Q: What does r2SCAN+rVV10 give for Ca2 Se4 Si1 (#40)?
A: The vibrational free energy (50 K) is 32 meV/atom, the vibrational free energy (100 K) is 27 meV/atom, the vibrational free energy (200 K) is 5 meV/atom, the vibrational free energy (298 K) is -27 meV/atom, the vibrational free energy (600 K) is -167 meV/atom and the vibrational free energy (1000 K) is -412 meV/atom.